Au3Si (space group Pmmm) was studied in MACE-MPA-0 (machine-learned potential), where its unit cell volume (Z = 1) equals 70.65 Å³ and its volume per atom equals 17.66 Å³.

Within r²SCAN+rVV10, F₈InNb (space group I4/m) is found to have a unit cell volume (20 atoms) of 447.2 Å³.

LiNbO3-type ZnGeO3 (space group R3c) was studied in GGA-PBEsol, where its unit cell volume (hexagonal axes, 30 atoms) equals 287.4 Å³.

Co₂NiPd₃Ti₆ (space group Cmmm) was studied in EAM (force field), where its unit cell volume (24 atoms) equals 369.7 Å³.

Within HSE, Hg2MgTe3 (space group P-3m1) is found to have a unit cell volume (6 atoms) of 165.7 Å³.

Within r²SCAN+D4, CeO₆Th₂ (space group Immm) is found to have a unit cell volume of 254.9 Å³ and a number of atoms in the cell of 18.

Within rev-vdW-DF2, Br₈HfSn₂ (space group C2/m) is found to have a unit cell volume (22 atoms) of 743.0 Å³ and a volume per atom of 33.77 Å³.

BaThN2 (space group P63/mmc) was studied in r²SCANh, where its unit cell volume equals 156.6 Å³ and its number of atoms in the cell equals 8.

Cu2CrO4 (space group C2/c) was studied in r²SCAN, where its unit cell volume equals 285.6 Å³, its number of formula units Z equals 4 and its volume per atom equals 10.20 Å³.

Within r²SCAN, Mn₂RuTeTl (space group P4/nmm) is found to have a unit cell volume of 212.1 Å³ and a number of formula units Z of 2.

Within r²SCAN+rVV10, BiGaIn₂ (space group P4/mmm) is found to have a unit cell volume (Z = 1) of 101.2 Å³.

Within PET-MAD-S 1.6 (machine-learned potential), CdO₆STi (space group P-31c) is found to have a unit cell volume of 191.8 Å³, a number of formula units Z of 2 and a volume per atom of 10.66 Å³.